According to r2SCAN meta-GGA, Ba1 F6 Hf1 [#67] has a ρ_calc of 6.01 g/cm3 and a cohesive energy Ec of 5.89 eV atom⁻¹. According to r2SCAN meta-GGA, B3 Rh1 W1 [#186] has a ρ_calc of 10.69 g/cm3, an energy above the convex hull of competing phases of 165 meV/atom, a cohesive energy Ec of 6.61 eV atom⁻¹ and a N(EF) of 0.30 per eV per atom. According to r2SCAN meta-GGA, ellisite (Tl3AsS3) [#160] has a ρ_calc of 6.72 g/cm3, an energy above the convex hull of competing phases of 6 meV/atom and a cohesive energy Ec of 2.97 eV atom⁻¹. Measurements on it find a density of 7.18 g/cm³ (ellisite, calculated from X-ray cell). According to r2SCAN meta-GGA, Cs2 S11 Sn5 [#1] has a ρ_calc of 3.69 g/cm3, an energy above the convex hull of competing phases of 40 meV/atom and a cohesive energy Ec of 3.46 eV atom⁻¹. According to r2SCAN meta-GGA, Au1 Cs3 S2 [#167] has a ρ_calc of 4.49 g/cm3, an energy above the convex hull of competing phases of -65 meV/atom and a cohesive energy Ec of 3.03 eV atom⁻¹. According to r2SCAN meta-GGA, Co3 Ge1 Sn2 [#191] has a ρ_calc of 8.29 g/cm3, a cohesive energy Ec of 4.01 eV atom⁻¹ and a N(EF) of 0.464 per eV per atom. According to r2SCAN meta-GGA, Rb3Na2Os2O11 [P1] has a ρ_calc of 4.58 g/cm3 and a cohesive energy Ec of 4.30 eV atom⁻¹. According to r2SCAN meta-GGA, Ir1 Pt2 V1 [#63] has a ρ_calc of 18.29 g/cm3, an energy above the convex hull of competing phases of 82 meV/atom, a cohesive energy Ec of 6.24 eV atom⁻¹ and a N(EF) of 0.92 per eV per atom.